DFT results

r²SCAN+rVV10 gives Ba$_{11}$Ca$_6$MgB$_{12}$N$_{24}$ (No. 8) a total magnetic moment per formula unit of 0.00 μB.
r2SCAN gives TiPd$_{12}$ (No. 204) a total magnetic moment per formula unit of 0.00 μB.